We ran DFT-r2SCAN on lanthanum sulfide (La3S4) [I-43d, No. 220] (spin-orbit: if heavy) and found that its intrinsic London penetration depth from r²SCAN, with any correction for spin-orbit coupling is 151 nm, its r2SCAN superconducting coherence length in the clean limit, including any spin-orbit correction is 5 nm and its relative spread of the superconducting gap over the Fermi surface (r2SCAN, with any SOC correction) is 14 %.